First-principles data

At the r²SCAN level, terbium copper germanide (TbCuGe) in #186 shows an elastic constant C11 of 207 GPa, an elastic constant C12 of 61.2 GPa, an elastic constant C13 of 71.7 GPa, an elastic constant C33 of 75.2 GPa and an elastic constant C44 of 65.9 GPa.
At the r²SCAN level, strontium nickel rhodium arsenide (Sr2NiRh4As3) in #115 shows a main component Vzz of the EFG tensor at Sr of -0.70 ×10²¹ V/m², a η of the EFG at Sr of 0.86, an absolute value of eQV_zz/h at the strontium nucleus of 5.18 MHz, a highest NQR transition frequency for Sr of 0.809 MHz, a main component Vzz of the EFG tensor at Ni of 2.51 ×10²¹ V/m² and a η of the EFG at Ni of 0.00.
At the r²SCAN level, electron self-trapping in Bi5O7(NO3) in #14 shows an energy gain of the trapped state over the delocalized state of 1.01 eV, an Ec − Et of 2.43 eV and a lattice distortion energy of 1.42 eV.
According to r2SCAN+rVV10 and r2SCAN, potassium neodymium telluride (KNdTe2) in #166 has a wavenumber of the most intense infrared band of 113 cm⁻¹, an intensity of the strongest infrared line of 454 km/mol, a total infrared absorption intensity of 726 km/mol and a wavenumber of the highest-lying longitudinal polar phonon of 168 cm⁻¹.
Experimentally, Zr3N4 (I-43d) has a band gap of 1.6 eV (cubic (c-Zr3N4)). At the evGW0@r2SCAN level, c-Zr3N4 shows a calculated band-gap energy of 1.1 eV.
According to r2SCAN+rVV10, Bi3SbTe6 in P21/m has a shear modulus of 8.2 GPa, an elastic modulus (E) of 22.4 GPa, a Poisson's ratio of 0.36, a density of 7.07 g/cm^3, a bulk modulus under hydrostatic loading of 25.5 GPa and an AU of 8.2.
At the PET-OMat-S (machine-learned potential) level, MoPt3Al2 intermetallic in #123 shows a volume of 15 Å³ per atom.
According to r2SCAN+rVV10, ZnAl2Te2Se2 in #5 has a main component Vzz of the EFG tensor at Se of -16.5 ×10²¹ V/m² and a η of the EFG at Se of 0.25.
At the r²SCAN level, Y3Mg8 intermetallic in #166 shows an Y 4d partial density of states at the Fermi level per eV per Y atom of 1.16.
According to Meep, on r2SCAN+rVV10, Ti5NbC3 in C2/m has an extinction ratio of the wire grid at 365 nm of 29.6 dB and a WGP transmittance at 365 nm of 65 %.
According to r2SCAN+rVV10 with HSE06 band edges, Pnma GeS(100) on R-3m NiBr2(0001) has a valence band offset of GeS with respect to NiBr2 of 2.02 eV and a conduction band offset of GeS with respect to NiBr2 of 0.43 eV.
At the r2SCAN+rVV10 level, calcium lanthanum gold selenide (CaLaAuSe3) in #63 shows a K/G of 2.70, a longitudinal sound velocity of 3.42 km/s, a shear sound velocity of 1.70 km/s, a mean sound speed of 1.91 km/s, a TD of 193 K and a minimum lattice contribution to the thermal conductivity of 0.44 W/m·K.
According to r2SCAN with HSE06 band edges, interstitial O in Ba2Sc2(B2O5)(BO3)2 in C2/c (remark: further charges may be stable) has a (0/2−) transition level above the valence band of 2.27 eV and a (0/2−) transition level below the conduction band of 3.05 eV.
According to r2SCAN+U, sodium lithium neptunium chloride (Na2LiNpCl8) in #10 has a μ_Np of 2.25 Bohr magnetons.
According to r²SCAN, Ir2Zn6Ga intermetallic in #12 has a CIE 1976 lightness of 76, a CIELAB a* of -1, a CIE 1976 b* coordinate of 1 and a chroma in the CIE L*a*b* colour space of 1.
At the r2SCAN+U level, magnesium manganese tin oxide (MgMnSnO4) in #74 shows a magnitude of the Mn spin magnetic moment with spin-orbit coupling of 4.23 Bohr magnetons.
According to PBEsol, zirconium iridium silicide (Zr2Ir3Si4) in #64 has a magnetization M of 0.0 μ_B/atom.
According to PET-MAD-S 1.6 (machine-learned potential), KAuSe2 in P4/mbm (-3% biaxial strain in the (100) plane) has a min. optical phonon freq. at Γ (imag. as negative) of 15.34 cm⁻¹.
According to r2SCAN and r2SCAN+rVV10, mercury cadmium telluride (HgCd3Te4) in #121 has a highest linear electro-optical (Pockels) coefficient of 10.3 pm/V, a max. electro-optic FOM (n³r) of 264 pm/V and a maximum n³r/ε with ε along the applied field of 20.4 pm/V.
According to r²SCAN, Sr4IrGa in C2/c has a D(EF) with spin-orbit interaction of 0.34 per eV per atom.
At the r2SCAN+rVV10 shifted to the HSE06 gap level, HgBrCl in #11 shows a zero-frequency electronic refractive index of 2.00, an ε∞ of 4.00, a 589 nm refractive index of 2.06, a static electronic birefringence of 0.332, an optical birefringence at 589 nm of 0.368 and an Abbe number (νd) of 22.
According to r²SCAN, yttrium scandium indium oxide (YScIn2O6) in #146 (remark: signs depend on the cell's orientation) has a piezoelectric matrix element d11 (strain-charge form) of -1.9 pC/N, a piezoelectric matrix element d14 (strain-charge form) of 1.0 pC/N, a piezoelectric matrix element d15 (strain-charge form) of 0.3 pC/N, a piezoelectric matrix element d22 (strain-charge form) of 0.3 pC/N, a piezoelectric matrix element d31 (strain-charge form) of -0.6 pC/N and a piezoelectric matrix element d33 (strain-charge form) of -0.7 pC/N.
At the r²SCAN level, MgZr2Ir2 in Immm shows a main component Vzz of the EFG tensor at Mg of 3.67 ×10²¹ V/m², a η of the EFG at Mg of 0.64, an absolute value of eQV_zz/h at the magnesium nucleus of 17.6 MHz, a highest NQR transition frequency for Mg of 4.95 MHz, a main component Vzz of the EFG tensor at Zr of -2.33 ×10²¹ V/m² and a η of the EFG at Zr of 0.84.
At the r²SCAN level, P2SeO7 in #205 shows a formation energy per atom of -1.6 eV/atom.